{"compound": "CdPO2Cl", "space_group": "P21/m", "method": "DFT-PBEsol", "lowest zone-center optical phonon frequency (negative if imaginary) [cm^-1]": -400.6, "mean clamped-ion dielectric constant": 4.378, "polarization-averaged long-wavelength refractive index": 2.092}
{"compound": "CsCu2I3", "space_group": "Cmcm", "method": "B3LYP", "remark": "it relaxed far from the starting structure", "heat of formation [eV atom⁻¹]": -0.86}